Crystal, Symmetry, Functional, Theoretical minimum vertical band gap in the presence of SOC [eV], experiment
Cs2O12ThU3, "R-3m, No. 166", r2SCAN, 1.88, -
In3O8PbRb3, "R-3m, No. 166", r2SCAN, 2.23, -
Cs2KIrI6, Fm-3m, r²SCAN+rVV10, 1.43, -
BaLaIO6, P312, r2SCAN, 2.80, -
Hg2Nb2O7, Fd-3m, r2SCAN, 1.50, -
K2NpO6Tl, "Fm-3m, No. 225", r2SCAN, 0.79, -
Rb2Pb2(CO3)3, I213, r2SCAN, 3.69, -
Ga4Se7Sn, "Pmn21, No. 31", r²SCAN+rVV10, 2.15, "Ga4Se7Sn (monoclinic, Pc): band gap 2.55 eV (single crystal)"
Al2BaSe2Te2, "Cccm, No. 66", r²SCAN+rVV10, 2.87, -
Ca3Hf3WN8, R-3m, r2SCAN, 0.72, -